| Formula | Symmetry | Functional | Enthalpy of formation [eV/atom] |
|---|---|---|---|
| Y3Si2S8At | C2/c | r²SCAN | -1.59 |
| Ti9In2Ga | P4/mmm | r²SCAN | -0.23 |